Simulation summary

| Formula | Symmetry | Case | Theory | Remark | Result |
|---|---|---|---|---|---|
| LaPd₉Y₂ | P4/mmm, no. 123 | - | r²SCAN | - | states at the Fermi level per eV per atom of its element (La 5d) 0.39; states at the Fermi level per eV per atom of its element (La 4f) 0.029; states at the Fermi level per eV per atom of its element (Y 4d) 0.31; states at the Fermi level per eV per atom of its element (Pd 4d) 0.077 |
| Li3YBr6 | C2 | - | r2SCAN + spin-orbit coupling | - | valence spin splitting 0.00 meV; conduction spin splitting 0.00 meV |
| (001) Re₅TaTe₈ surface | P1, no. 1 | - | r2SCAN+rVV10 | - | surface energy 0.39 J/m² |
| Fe₃Rh₅ | Cmmm, no. 65 | - | r²SCAN | - | states at the Fermi level per eV per atom of its element (Fe 3d) 0.31; states at the Fermi level per eV per atom of its element (Rh 4d) 0.71 |
| O₆RhSr₃Y | R3̄c, no. 167 | hole carriers | HSE06 + spin-orbit coupling | The holes are so heavy that they may hop rather than move in bands, which the calculation assumes | highest power factor over relaxation time (300 K) 11 ×10¹⁰ W/(m K² s); highest power factor over relaxation time (600 K) 12 ×10¹⁰ W/(m K² s); highest power factor over relaxation time (900 K) 12 ×10¹⁰ W/(m K² s) |
| (011) Nb₃Ta₈W₂ surface | P1̄, no. 2 | - | r²SCAN | - | work function 4.21 eV |
| DyMnGe | Pnma | - | r²SCAN | - | shear modulus 51 GPa |
| Hg3Cd5S7Se | P3m1 | - | AM05 | - | mean electron effective mass 0.06 electron masses |
| MoSe₂ | R3m, no. 160 | - | r2SCAN's bands fitted to HSE06's (with spin-orbit coupling) | - | band gap of the bands used, in HSE06 with spin-orbit coupling 1.10 eV |
| AcRb₄Te₈U₃ | R3̄m, no. 166 | - | r2SCAN+rVV10 | - | electrons per atom (filled shells, Rb 4p) 6.0; band centre from the valence band top (filled shells, Rb 4p) -12.21 eV; electrons per atom (filled shells, Ac 6d) 1.9; electrons per atom (filled shells, Ac 5f) 0.4; band centre from the valence band top (filled shells, Ac 5f) -3.27 eV; electrons per atom (filled shells, U 6d) 1.9 |
| C2/m BiSe2(100) on Fm-3m CsF(100) | - | - | r2SCAN+rVV10 | - | shortest distance across 2.31 Å |
| InLa₂Sn₂ | P4/mbm, no. 127 | - | r²SCAN | - | unscreened plasma energy of free electrons 3.00 eV; least unscreened plasma energy over polarisations 2.80 eV; lowest plasmon 12.67 eV; sunlight absorbed by an opaque piece 45 %; daylight through a 10 nm film 22 %; width of hyperbolic range 0.00 eV |
| Cl₄OV₂ | P2, no. 3 | - | r2SCAN+U+rVV10 | - | calculated least direct gap 0.56 eV |
| PtV | P4/mmm, no. 123 | - | PBEsol | - | lowest optical phonon at the zone centre (negative if imaginary) 175.3 cm⁻¹ |
| a-In-Ga-Zr-O (cation ratio In:Ga:Zr = 50:28:22) | - | - | r²SCAN | a learned potential made the glass | static dielectric constant 17.380 |
| Ba₂HfS₂Se₂ | I4/mmm, no. 139 | 300 K | r2SCAN+rVV10 | - | median free path (heat carriers) 13 nm; median speed (heat carriers) 2.2 km/s; median lifetime (heat carriers) 7.7 ps |
| monoclinic O₂Zr | P2₁/c, no. 14 | Zr interstitial, in the growth limit that most favours this defect | r2SCAN with HSE06 band edges | further charges may be stable | formation energy with Fermi level at valence band top (charge +4) -10.16 eV; formation energy with Fermi level at valence band top (charge +3) -7.35 eV; formation energy with Fermi level at valence band top (charge +2) -3.87 eV; formation energy with Fermi level at valence band top (charge +1) 0.06 eV; formation energy with Fermi level at valence band top (charge 0) 4.42 eV |
| Cl₈Na₂OsSr | P2/m, no. 10 | Os-189 Moessbauer spectrometry | r2SCAN+rVV10 | - | isomer shift against a source of ¹⁸⁹Ir (Os) 1.08 mm/s |
| C₃OSc₈ | R3̄m, no. 166 | In substituting for Sc (next to 3 C), 1 out of 16 | r2SCAN+SOC | doubtful: it includes the strain energy of another functional's geometry | substitution energy 1.54 eV |
| a-Se-Ag (24 at.% Ag, balance Se) | - | - | r2SCAN+rVV10 | a learned potential made the glass; this method failed its lab check; its conductivities tend to be low | Allen-Feldman thermal conductivity (100 K) 0.174 W/(m K); Allen-Feldman thermal conductivity (150 K) 0.183 W/(m K); Allen-Feldman thermal conductivity (200 K) 0.186 W/(m K); Allen-Feldman thermal conductivity (250 K) 0.188 W/(m K); Allen-Feldman thermal conductivity (400 K) 0.190 W/(m K); Allen-Feldman thermal conductivity (500 K) 0.190 W/(m K) |
| SiTe₂ | P2₁/c, no. 14 | - | r2SCAN+rVV10 shifted to the HSE06 gap | - | refractive index at long wavelengths 2.85; electronic permittivity 8.12; refractive index at 589 nm 3.32; birefringence at long wavelengths 0.217; birefringence at 589 nm 0.507; onset of direct absorption at 1 per μm 1.87 eV |
| Sb₂Se₂Te | R3m, no. 160 | - | r2SCAN+D3(BJ) | - | calculated smallest direct gap 0.530 eV |
| BaSeSrTe | R3m, no. 160 | - | r2SCAN+rVV10 | - | vibrational free energy (50 K) 17 meV/atom; vibrational free energy (100 K) 10 meV/atom; vibrational free energy (200 K) -20 meV/atom; vibrational free energy (298 K) -61 meV/atom; vibrational free energy (600 K) -233 meV/atom; vibrational free energy (1000 K) -520 meV/atom |
| Bi₃Mg₈Rh₂ | Cmmm, no. 65 | - | r²SCAN | - | interband ε2 (3 eV) 13; interband ε2 (5 eV) 6.7 |
| CuGaMgPd | F4̄3m, no. 216 | - | r²SCAN | - | density of states within about 0.2 eV of the Fermi level 0.285 states/eV per atom; mean Fermi velocity 11.43 10⁵ m/s |
| ordered Al₀.₇₅Ga₀.₂₅O | P1, no. 1 | - | r²SCAN | without LO-TO splitting | highest zone-center phonon frequency 754 cm⁻¹ |
| smithsonite (CO₃Zn) | - | H interstitial | r2SCAN with HSE06 band edges | - | transition level above valence band (+1/-1) 3.23 eV; transition level below conduction band (+1/-1) 2.60 eV |
| ordered In₀.₂₅Ga₀.₇₅Se | P6₃mc, no. 186 | 600 K | r2SCAN+rVV10 | - | frequency below which heat is carried in 100 nm grains (50%) 56 cm-1; frequency below which heat is carried in 100 nm grains (90%) 100 cm-1 |
| CeCl₆InMg | P3̄1c, no. 163 | - | r2SCAN+U shifted to the HSE06 gap | - | refractive index at 589 nm (across c) 1.71; refractive index at 589 nm (along c) 1.70 |
| ordered Sn₀.₂₅Ge₀.₇₅S | Pm, no. 6 | - | HSE06 + spin-orbit coupling | - | undoped conductivity over relaxation time (900 K) 0.0013 ×10¹⁸ per Ω m s |
| BSnTi₃ | P6₃/mmc, no. 194 | - | r²SCAN | - | plasma frequency 2.64 eV; rms Fermi velocity 3.07 ×10⁵ m/s; resistivity times mean free path 22.2 ×10⁻¹⁶ Ω m²; lowest plasma frequency 2.23 eV; highest plasma frequency 3.30 eV; resistivity times mean free path along best axis 14.0 ×10⁻¹⁶ Ω m² |
| (221) V₃Zn surface | Pm3̄n, no. 223 | - | r²SCAN | - | surface energy 2.35 J/m² |